crystal  symmetry  system  theory  remark  result
SrInRuO5 (strontium indium ruthenium oxide)  Pbam  -  r2SCAN meta-GGA  -  volumetric mass density 5.80 g/cm³; formation energy ΔEcp relative to the most competing phases 60 meV/atom; cohesive energy (E_coh) 4.96 eV/atom
intermetallic Y5Ru  P4/mmm  -  r2SCAN meta-GGA  -  density of states at the Fermi level 0.78 per eV per atom
magnesium thioaluminate  Pnma  substitutional N on the S site (N_S), Wyckoff 4c, x = 0.42, y = 0.25, z = 0.29  r2SCAN with HSE06 band edges  further charges may be stable  emission FWHM at room temperature for electron capture in charge state 0 0.61 eV
Na4CuPt3O8 (sodium copper platinum oxide)  C2/m  -  r2SCAN shifted to the HSE06 gap  -  principal refractive index at 589 nm (28° from a) 2.07; refractive index n along [010] at λ = 589 nm 2.44; index of refraction at 589 nm for light polarized 55° from the c-axis 2.56
Sc2AlN3  Immm  at 2 GPa  r2SCAN meta-GGA  -  atomic volume 10 Å^3/atom
NaPdZr2F11 (sodium palladium zirconium fluoride)  C2/m  -  r2SCAN meta-GGA  -  average Bader volume per Na atom 8.6 Å3; average Bader volume per Pd atom 15.0 Å3; average Bader volume per Zr atom 9.5 Å3; average Bader volume per F atom 15.9 Å3
Ti2Nb2C3 (titanium niobium carbide)  R-3m  spin-orbit: if heavy  linear response in r2SCAN  -  electron-phonon coupling parameter λel-ph 0.27
Sr2AgCuSe2F2  P-4m2  -  r2SCAN shifted to the HSE06 gap  -  long-wavelength index of refraction 2.29; high-frequency relative permittivity 5.23; index of refraction at 589 nm 2.46; long-wavelength birefringence 0.065; birefringence value (Δn) at λ = 589 nm 0.156; energy at which direct absorption first reaches 1 per micrometre 2.23 eV